DFT results

Compound; Space group; Case; Functional; Remark; Result
Nb3TeI7; R3m; -; r2SCAN+rVV10; -; bulk modulus 28 GPa
ZnGaAlTe3Se; P1; -; r2SCAN+rVV10; -; "single-crystal elastic constant C44 33.0 GPa; single-crystal elastic constant C55 33.1 GPa; single-crystal elastic constant C66 31.8 GPa; single-crystal elastic constant C14 0.3 GPa; single-crystal elastic constant C15 -4.0 GPa; single-crystal elastic constant C16 3.5 GPa"
(01-13)-oriented Sc3P2S surface; P-3m1; -; DFT (r2SCAN); -; work function 3.61 eV
Li2GeO3; Cmc21; Nd on Li's site, in the growth that favours it most; r2SCAN with HSE06 band edges; further charges may be stable; formation energy with the Fermi level at midgap 1.37 eV
AgScS2; P-4m2; -; BEEF-vdW; -; Debye temperature Θ_D from the average sound velocity 191.8 K
Au13Zn3; P4mm; -; DFT (r2SCAN); -; ρλ product along the least favorable axis 16.5 ×10⁻¹⁶ Ω m²
Ba4ZrV3O12; C2; -; r2SCAN+U; -; "single-crystal elastic constant C44 44.1 GPa; single-crystal elastic constant C55 44.4 GPa; single-crystal elastic constant C66 75.2 GPa; single-crystal elastic constant C15 -1.6 GPa; single-crystal elastic constant C25 -5.5 GPa; single-crystal elastic constant C35 -0.3 GPa"
Ba2AgSbO6; I4/m; evaluated at temperature T = 300 K; DFT (r2SCAN); -; "percentage ratio of third-order to harmonic forces under classical thermal sampling 18; percentage contribution of four-phonon processes to the scattering of heat-carrying phonons 25; percentage of lattice thermal conductivity from wave-like tunnelling 17"
(100)-oriented Ba3Bi2(PO4)4 surface; C2/c; terminated by Ba over O, from the bulk band edges; hybrid DFT (HSE06); -; surface electron affinity (EA) 1.17 eV
ZnV4S8; F-43m; -; DFT (r2SCAN); -; "fully spin-polarised energy range at the top of the valence band 0.05 eV; energy separation between the spin-up and spin-down conduction band minima 0.19 eV"
Ni4AgSn2Sb; I4/mmm; -; r2SCAN+rVV10; -; V/N 16.9 Å3/atom
Cu3TaS4(100) (P-43m)/Cu3NbSe4(100) (P-43m) junction; -; -; r2SCAN+rVV10 with HSE06 band edges; -; "band offset VBM(film) − VBM(substrate) -0.201 eV; band offset CBM(film) − CBM(substrate) 0.498 eV"